| formula | symmetry | functional | result |
|---|---|---|---|
| C32H16F12N6O4S8Zn | P-1 | r2SCAN+rVV10 | occupation n_3d per Zn atom 10; DOS-weighted average of E − E_VBM over occupied Zn 3d states -5.93 eV; occupation n_2p per C atom 2.3; DOS-weighted average of E − E_VBM over occupied C 2p states -6.66 eV; occupation n_2p per O atom 4.7; DOS-weighted average of E − E_VBM over occupied O 2p states -5.61 eV |
| La-Ir-Sn compound La5Ir2Sn | I4/mcm, tetragonal | r²SCAN | occupation n_5s per Sn atom 1.4; occupied Sn 5s band center relative to the Fermi level -7.10 eV; occupation n_5p per Sn atom 3.0; occupied Sn 5p band center relative to the Fermi level -1.66 eV |
| δ-NiIn | Pm-3m | r²SCAN | occupation n_3d per Ni atom 9.0; occupied Ni 3d band center relative to the Fermi level -1.75 eV; occupation n_5s per In atom 1.1; occupied In 5s band center relative to the Fermi level -6.73 eV; occupation n_5p per In atom 2.4; occupied In 5p band center relative to the Fermi level -4.19 eV |
| Mg-Co-Ga compound MgCoGa3 | Pnma, orthorhombic | r²SCAN | occupation n_3d per Co atom 8.1; occupied Co 3d band center relative to the Fermi level -1.56 eV; occupation n_4s per Ga atom 1.2; occupied Ga 4s band center relative to the Fermi level -6.44 eV; occupation n_4p per Ga atom 2.4; occupied Ga 4p band center relative to the Fermi level -3.75 eV |
| PdCuAg4 | C2/m | r²SCAN | occupation n_4d per Pd atom 9.6; occupied Pd 4d band center relative to the Fermi level -2.29 eV; occupation n_3d per Cu atom 9.8; occupied Cu 3d band center relative to the Fermi level -2.32 eV; occupation n_4d per Ag atom 9.9; occupied Ag 4d band center relative to the Fermi level -4.79 eV |
| C9H11ClN2O | P-1, triclinic | r2SCAN+rVV10 | occupation n_2p per C atom 2.8; DOS-weighted average of E − E_VBM over occupied C 2p states -5.11 eV; occupation n_1s per H atom 0.6; DOS-weighted average of E − E_VBM over occupied H 1s states -6.70 eV; occupation n_2p per O atom 5.0; DOS-weighted average of E − E_VBM over occupied O 2p states -4.42 eV |
| Hf-Pd-Zn-Al compound Hf3Pd2ZnAl3 | P-62m, hexagonal | r²SCAN | occupation n_5d per Hf atom 3.0; occupied Hf 5d band center relative to the Fermi level -2.75 eV; occupation n_4d per Pd atom 9.1; occupied Pd 4d band center relative to the Fermi level -4.43 eV; occupation n_3d per Zn atom 9.9; occupied Zn 3d band center relative to the Fermi level -8.36 eV |
| Y-Sc-Zn compound YScZn | I4mm, tetragonal | r²SCAN | occupation n_4d per Y atom 2.4; occupied Y 4d band center relative to the Fermi level -1.30 eV; occupation n_3d per Sc atom 1.9; occupied Sc 3d band center relative to the Fermi level -1.11 eV; occupation n_3d per Zn atom 9.9; occupied Zn 3d band center relative to the Fermi level -7.20 eV |
| calcium palladium nitride Ca8PdN4 | F-43m, cubic | r²SCAN | occupation n_4d per Pd atom 9.8; DOS-weighted average of E − E_VBM over occupied Pd 4d states -3.31 eV; occupation n_2p per N atom 4.9; DOS-weighted average of E − E_VBM over occupied N 2p states -2.14 eV |
| ordered Cd0.75Zn0.25Te | P-43m, cubic | r2SCAN+rVV10 | occupation n_5p per Te atom 5.1; DOS-weighted average of E − E_VBM over occupied Te 5p states -2.09 eV |
| TlGdMnS3 | Cmcm | r2SCAN+rVV10 | occupation n_6s per Tl atom 1.9; DOS-weighted average of E − E_VBM over occupied Tl 6s states -4.29 eV; occupation n_6p per Tl atom 0.9; occupation n_5d per Gd atom 1.9; occupation n_4f per Gd atom 7.1; DOS-weighted average of E − E_VBM over occupied Gd 4f states -4.45 eV |
| ZrTi2Ni3PdAs4 | Pm | r²SCAN | occupation n_4d per Pd atom 9.1; occupied Pd 4d band center relative to the Fermi level -4.15 eV; occupation n_4s per As atom 1.6; occupied As 4s band center relative to the Fermi level -12.25 eV; occupation n_4p per As atom 3.8; occupied As 4p band center relative to the Fermi level -4.41 eV |